DFT results

With r2SCAN, we obtain for CsHgF4 (C2/c) an enthalpy of formation of -1.93 eV/atom. With PBEsol, we obtain for ordered Hf0.5Ti1.5Pt3 (Amm2) an enthalpy of formation of -0.95 eV/atom. With r²SCAN+rVV10, we obtain for Fr2ThI6 (Fm-3m) an enthalpy of formation of -1.62 eV/atom. With r²SCAN+rVV10, we obtain for Co5PdTe12 (C2/m) an enthalpy of formation of -0.19 eV/atom. With r2SCAN, we obtain for U2PdGa3 (P6_3/mmc) an enthalpy of formation of -0.46 eV/atom. Calculations on AlGa2Ge (P4/mmm) with OFR2 yield an enthalpy of formation of 0.18 eV/atom. With r2SCAN, we obtain for Ba2LaNbO6 (I4/m) an enthalpy of formation of -3.30 eV/atom. With BEEF-vdW, we obtain for Sr2RuCuZn6 (C2/m) (remark: doubtful: it includes the strain energy of another functional's geometry) an enthalpy of formation of -0.15 eV/atom. Calculations on Hf3V2Se9Te (P3m1) with r²SCAN+rVV10 yield an enthalpy of formation of -1.20 eV/atom. Calculations on La2Pt4InCd3 (P-4m2) with AM05 (remark: doubtful: it includes the strain energy of another functional's geometry) yield an enthalpy of formation of -0.52 eV/atom. With r²SCAN+rVV10, we obtain for Bi2InTe4 (R-3m) an enthalpy of formation of -0.28 eV/atom. With PBEsol, we obtain for Mg3Zr2TiPd6 (Immm) an enthalpy of formation of -0.66 eV/atom. With r²SCAN-L, we obtain for SbGa4PAs4 (R3m) (remark: doubtful: it includes the strain energy of another functional's geometry) an enthalpy of formation of -0.22 eV/atom. Calculations on LuNi5 (P6/mmm) with r2SCAN yield an enthalpy of formation of -0.30 eV/atom. Calculations on HfFe4Pt (F-43m) with r2SCAN yield an enthalpy of formation of -0.30 eV/atom. With rev-vdW-DF2, we obtain for alpha-TiPd an enthalpy of formation of -0.56 eV/atom. Calculations on Al2GeSe4 (Cccm) with r2SCAN yield an enthalpy of formation of -0.67 eV/atom. With r²SCAN+SOC, we obtain for Ba3Sr (Cmmm) an enthalpy of formation of 0.00 eV/atom. Calculations on Cs3WF6 (P4/mnc) with r²SCAN+U yield an enthalpy of formation of -2.87 eV/atom. With r2SCAN, we obtain for Bi13O20 (I23) an enthalpy of formation of -1.25 eV/atom. Calculations on KCN (Pnma) with r²SCAN+D4 yield an enthalpy of formation of -0.32 eV/atom. When KCN (Fm-3m) is measured, the formation enthalpy is -113 kJ/mol (298 K). Calculations on K2Be2AmF8 (R-3m) with r2SCAN yield an enthalpy of formation of -3.49 eV/atom. Calculations on Ni2AuCu (Cmmm) with HSE06 (remark: doubtful) yield an enthalpy of formation of -0.05 eV/atom. With r²SCAN+SOC, we obtain for Hf6Al2PN (C2/m) (remark: doubtful: it includes the strain energy of another functional's geometry) an enthalpy of formation of -0.88 eV/atom. With SevenNet-0 (machine-learned potential), we obtain for K4SeSO6 (P3m1) an enthalpy of formation of -1.64 eV/atom. Calculations on Mn2PdI6 (P-31m) with r²SCAN+U+rVV10 yield an enthalpy of formation of -0.62 eV/atom. Calculations on TiPdSi (Pnma) with PET-OMat-S (machine-learned potential) yield an enthalpy of formation of -0.84 eV/atom. With r2SCAN, we obtain for AcAu2In2 (I4/mmm) an enthalpy of formation of -0.73 eV/atom. Calculations on Tl3Sc3US8 (R-3m) with r²SCAN+rVV10 yield an enthalpy of formation of -1.62 eV/atom. Calculations on Hg4Zn2SeTe5 (Cm) with N12 (remark: doubtful: it includes the strain energy of another functional's geometry) yield an enthalpy of formation of -0.22 eV/atom. Calculations on Sc11Ga20RuO48 (F222) with r2SCAN yield an enthalpy of formation of -2.59 eV/atom. With MS-PBEl, we obtain for CoNiCu3Al5 (Cm) (remark: doubtful: it includes the strain energy of another functional's geometry) an enthalpy of formation of -0.37 eV/atom.